Simulation summary

[DFT-r2SCAN] InTiC (space group Cmcm, orthorhombic): magnetic moment = 0.00 μB/formula unit